| Crystal | Symmetry | Case | Functional | Defect formation energy at the valence band maximum (q = +4) [eV] | Defect formation energy at the valence band maximum (q = +3) [eV] | Defect formation energy at the valence band maximum (q = +2) [eV] | Defect formation energy at the valence band maximum (q = +1) [eV] | Defect formation energy at the valence band maximum (q = -1) [eV] | Defect formation energy at the valence band maximum (q = -2) [eV] |
|---|---|---|---|---|---|---|---|---|---|
| BaSi<sub>6</sub>N<sub>8</sub> | Imm2 | vacancy on the Si sublattice (V<sub>Si</sub>), site 4d at 0 0.37 0.48, in the growth that favours it most | r2SCAN with HSE06 band edges | 5.63 | 6.17 | 6.53 | 7.35 | 9.12 | 11.04 |